DFT (PBE) run on TaSbS5 (I4mm, no. 107) finished: cell volume = 509.2 Å³, number of atoms in the cell = 14
hybrid DFT (HSE06) run on Ba2Sr2Ta2O9 (P-3m1, no. 164) finished: cell volume (15 atoms) = 230.2 Å³
r2SCAN+U run on CoB2O4 (C2/c) finished: cell volume = 220.6 Å³, number of formula units Z = 4
PBE+D4 run on Hg3Zn (Pm-3m, no. 221) finished: cell volume = 87.80 Å³, number of formula units Z = 1, volume per atom = 21.95 Å³
PET-OMat-S (machine-learned potential) run on CoPdGeSi (Pm, no. 6) finished: cell volume = 112.4 Å³, number of atoms in the cell = 8, volume per atom = 14.04 Å³
DFT (r2SCAN) run on CaMgPH (R-3m, no. 166) finished: cell volume (hexagonal axes) = 445.0 Å³, number of formula units Z = 6
r2SCAN+U+rVV10 run on Ag3Mn2Br8 (C2/m, no. 12) finished: cell volume = 733.5 Å³, number of formula units Z = 2
DFT (PBE) run on Re2AgGa (P4/mmm, no. 123) finished: cell volume = 61.27 Å³, number of atoms in the cell = 4
r2SCAN+U run on MnGa3O6 (P-1, no. 2) finished: cell volume (Z = 2) = 215.2 Å³
DFT (r2SCAN) run on Al2Ga2N2PSb (Amm2, no. 38) finished: cell volume (16 atoms) = 265.8 Å³
DFT (r2SCAN) run on BaMgY2O5 (Immm, no. 71) finished: cell volume (18 atoms) = 247.3 Å³
DFT (PBEsol) run on Co3AuIn5Sn3 (Cm, no. 8) finished: cell volume (24 atoms) = 480.5 Å³, volume per atom = 20.02 Å³